{"compound": "Ge1 Ru1 Sm1", "space_group": "P4/nmm", "system": "same cell size and shape as SmFeGe", "method": "N12", "DOS within ~0.2 eV of EF [states/eV per atom]": 2.518, "spin polarization near the Fermi level [%]": 80.17, "largest local magnetic moment (spin contribution) [μB]": 5.570}